Calculated properties

* orthorhombic Sn4Sb2TeSe in #42: r2SCAN+rVV10 avg. Bader charge (Sn) 0.57 e, avg. Bader charge (Sb) -0.38 e, avg. Bader charge (Te) -0.64 e, avg. Bader charge (Se) -0.87 e